DFT results

Compound & Space group & System & measured & Functional & Remark & Result \\
\hline
Pm3̄m RuAl(110) contact on P2₁ Te₂O₅(001) & - & - & - & r2SCAN+rVV10 with HSE06 band edges & this method failed a lab check: a barrier's change between two metals on one substrate & φBn 0.61 eV; φBp 2.73 eV \\
Pb₄O₂TeSe & Amm2, #38 & - & - & DFT-PBEsol & - & threshold energy for strong absorption (10 per micrometer) 1.234 eV; R(589 nm) 45.25 %; RI at 589 nm 4.085; extinction coefficient κ (λ = 589 nm) 1.997; RI at 193 nm 1.074; extinction coefficient κ (λ = 193 nm) 1.736 \\
GaMg₂PN₄ & Pmn2₁, #31 & - & - & DFT-r2SCAN & - & average QTAIM atomic volume of Mg 5.1 Å^3; average QTAIM atomic volume of Ga 9.6 Å^3; average QTAIM atomic volume of P 3.6 Å^3; average QTAIM atomic volume of N 16.1 Å^3 \\
TeS & P1 & - & - & r2SCAN+SOC & The undoped crystal's own electrons and holes change the coefficient by 10 μV/K or more up to 10¹⁸ per cm³ at 900 K, and the second set's often at heavier doping and lower temperature too. Those values hang on the gap, and on giving electrons and holes the same relaxation time. r2SCAN usually makes a gap too narrow. HSE06 gives these bands a gap of 1.33 eV & undoped Seebeck coefficient along the best-conducting direction at 600 K 598 μV/K; undoped Seebeck coefficient along the best-conducting direction at 900 K 454 μV/K; undoped Seebeck coefficient along the second-best conducting direction at 600 K 142 μV/K; undoped Seebeck coefficient along the second-best conducting direction at 900 K 102 μV/K; intrinsic S at T = 600 K along the principal axis with the smallest σ -157 μV/K \\
a-(SiO₂)₀.₈₆₄(Na₂O)₀.₁₃₆ & - & - & - & r2SCAN with HSE06's shift & a learned potential made the glass & calculated band gap energy by the Tauc method 6.442 eV; refractive index at a wavelength of 633 nm 1.492 \\
B2 TiNi & - & pressure: 16 GPa & TiNi (B2, Pm-3m) at ambient pressure: a = 3.015 Å (298 K); TiNi (β, Pm-3m) at ambient pressure: density = 6.5 g/cm³ & DFT-r2SCAN & - & unit-cell parameter a 2.912 angstrom; crystal density 7.165 g/cm^3; average distance from each atom to its closest neighbor 2.522 angstrom \\
TiIrRhAl intermetallic & I4̄m2, #119 & - & - & PET-MAD-S 1.6 (machine-learned potential) & - & VRH shear modulus G 90.10 GPa; E_Hill 235.0 GPa; second-order elastic constant C11 295.4 GPa; second-order elastic constant C12 138.6 GPa; second-order elastic constant C13 161.2 GPa; second-order elastic constant C33 287.9 GPa \\
C40 CrSi2 & P6222 & -1% biaxial strain in the (0001) plane & - & PET-OMat-S (machine-learned potential) & - & E_strained − E_unstrained 2.925 meV atom⁻¹; average in-plane stress (σxx + σyy)/2 (tensile > 0) -4.047 GPa \\